Calculated properties

EuTl2Sb2 (space group P-3m1, #164) by r2SCAN → conventional cell volume (5 atoms) 167.4 Å³
KNaMg2Sn4O10F2 (space group C2/m, #12) by B3LYP → cell volume V (40 atoms) 656.5 Å³, volume per atom 16.41 Å³
La5Sn2As (space group I4/mcm, #140) by r2SCAN → unit cell volume (Z = 4) 1005 Å³
Sr2AgAuBi2 (space group P-6m2, #187) by PET-OMAD-S (machine-learned potential) → unit cell volume (6 atoms) 173.8 Å³
Cs2LiTlCl6 (space group Fm-3m, #225) by r²SCAN+rVV10 → unit cell volume 1102 Å³, number of formula units Z 4, volume per atom 27.55 Å³
Na3LiO2 (space group P-4m2, #115) by PBEsol → unit cell volume 76.37 Å³, number of formula units Z 1
CdSn2ZnO4 (space group P4mm, #99) by r²SCAN+rVV10 → volume of the unit cell (8 atoms) 118.9 Å³
In3As2Sb (space group I-4m2) by r2SCAN → conventional cell volume (Z = 2) 365.9 Å³
Sc2GeAt2 (space group R-3m, #166) by rev-vdW-DF2 → volume of the conventional unit cell (hexagonal axes) 441.9 Å³, number of atoms in the cell 15
TiB (space group Pnma) by SevenNet-l3i5 (machine-learned potential) → unit cell volume (Z = 4) 85.20 Å³
Ta2NbPO10 (space group Pmm2) by PBEsol → volume of the conventional unit cell 159.4 Å³, number of formula units Z 1, volume per atom 11.39 Å³
CsKCa2As2 (space group Pmmm, #47) by LDA → cell volume 214.7 Å³, number of formula units Z 1
WMn3B4 (space group Amm2) by r2SCAN → conventional cell volume (16 atoms) 145.9 Å³, volume per atom 9.120 Å³
Sc5S7 (space group C2/m, #12) by r²SCAN+rVV10 → volume of the conventional unit cell (24 atoms) 458.4 Å³
Fe2Ni (space group I4/mmm) by MACE-MPA-0 (machine-learned potential) → cell volume V (6 atoms) 69.57 Å³
LiFeSiO4 (space group Pc, #7) by r²SCAN+U → cell volume 169.3 Å³, number of atoms in the cell 14